r2SCAN+rVV10 gives MgS(100) (Fm$\bar{3}$m) with a KF(100) (Fm$\bar{3}$m) overlayer, coincidence cell 2 a work of separation of 0.369 J/m², a shortest distance across of 1.99 Å and an interface dipole of -2.84 eV.
r²SCAN gives the (10$\bar{1}$0) surface of hexagonal Y$_{3}$CuAl$_{5}$ (space group P$\bar{6}$2m) (18.1 Å slab) a density of states within about 0.2 eV of the Fermi level of 0.391 states/eV per atom.
r²SCAN gives rhombohedral Ba$_{7}$Ti$_{2}$Ta$_{4}$O$_{21}$ (space group R$\bar{3}$m) a rms displacement along one axis at 0 K (Ba) of 0.035 Å, a rms displacement along one axis at 0 K (Ti) of 0.038 Å, a rms displacement along one axis at 0 K (Ta) of 0.027 Å and a rms displacement along one axis at 0 K (O) of 0.058 Å.
rVV10 predicts that CrPS3Te (space group C2/m) has an energy of formation of -0.39 eV per atom.